Formula, Space group, Functional, Result
Bi₄Po₃Se₃, Cm, r²SCAN+rVV10, cohesive energy 2.88 eV/atom; density 8.58 g/cm³; formation energy with spin-orbit coupling -0.222 eV/atom
CaB₂C₂, I4/mcm, HSE06 + SOC, undoped Seebeck coefficient (600 K) 52 μV/K; undoped Seebeck coefficient (900 K) 27 μV/K
AgInCr₄S₈ thiospinel, -, r²SCAN + SOC, "orbital moments (spins along a, Ag) 0.005 μB; orbital moments (spins along a, Cr) -0.020 μB"
KFe(HPO3)2, P63mc, r²SCAN+U shifted to the HSE06 gap, onset of direct absorption at 1 per μm 3.94 eV; calculated onset above band gap 0.19 eV; onset of direct absorption at 10 per μm 4.22 eV; direct absorption at 589 nm 0.00 per μm; efficiency of an ideal solar cell 0.5 μm thick by direct absorption 0.1 %